Computed values

At the r²SCAN+rVV10 level, a-SiC:H (11 at.% Si, 76 at.% C and 13 at.% H, 2.675 g/cm3) (remark: a learned potential made the glass) shows a vibrational entropy at 300 K of 0.710 k_B per atom and a zero-point energy of 172 meV/atom. At the r²SCAN+rVV10 level, amorphous Sn52In26Ga22 oxide (remark: a learned potential made the glass) shows a vibrational entropy at 300 K of 2.42 k_B per atom and a zero-point energy of 67.4 meV/atom. At the r²SCAN+rVV10 level, a-Al–B–O (31.6 at.% Al, 8.4 at.% B and 60 at.% O) (remark: a learned potential made the glass) shows a vibrational entropy at 300 K of 1.49 k_B per atom and a zero-point energy of 99.6 meV/atom. According to r2SCAN, FeCoB metallic glass (atomic ratio Fe:Co:B = 67:12:21) (remark: a learned potential made the glass) has a vibrational entropy at 300 K of 2.96 k_B per atom and a zero-point energy of 49.2 meV/atom. According to r²SCAN+rVV10, a-Sn–W–Mg–O (23.4 at.% Sn, 5.3 at.% W, 4.3 at.% Mg and 67 at.% O) (remark: a learned potential made the glass) has a vibrational entropy at 300 K of 2.36 k_B per atom and a zero-point energy of 70.8 meV/atom. At the r2SCAN level, ZrNb metallic glass (atomic ratio Zr:Nb = 54:46) (remark: a learned potential made the glass; some cells are partly ordered) shows a vibrational entropy at 300 K of 4.65 k_B per atom and a zero-point energy of 25.1 meV/atom. According to r²SCAN+rVV10, a-Ti–Pb–O (30.6 at.% Ti, 4.2 at.% Pb and 65.3 at.% O) (remark: a learned potential made the glass) has a vibrational entropy at 300 K of 2.26 k_B per atom and a zero-point energy of 71.5 meV/atom. According to r²SCAN+rVV10, amorphous Al75P25 oxide (remark: a learned potential made the glass) has a vibrational entropy at 300 K of 1.64 k_B per atom and a zero-point energy of 97.3 meV/atom. At the r²SCAN+rVV10 level, a-Hf–La–O–N (29 at.% Hf, 10.2 at.% La, 35.9 at.% O and 24.9 at.% N) (remark: a learned potential made the glass) shows a vibrational entropy at 300 K of 2.72 k_B per atom and a zero-point energy of 62.5 meV/atom. According to r²SCAN+rVV10, a-Si–Zr–O–N (32.3 at.% Si, 7.6 at.% Zr, 21.1 at.% O and 39.1 at.% N) (remark: a learned potential made the glass) has a vibrational entropy at 300 K of 1.52 k_B per atom and a zero-point energy of 102 meV/atom. According to r²SCAN+rVV10, a-Hf–Si–Al–O–N (21 at.% Hf, 15.2 at.% Si, 2.7 at.% Al, 30.6 at.% O and 30.6 at.% N) (remark: a learned potential made the glass) has a vibrational entropy at 300 K of 2.02 k_B per atom and a zero-point energy of 85.1 meV/atom. According to r²SCAN+rVV10, a-ZrTiO4 (remark: a learned potential made the glass) has a vibrational entropy at 300 K of 2.14 k_B per atom and a zero-point energy of 71.9 meV/atom.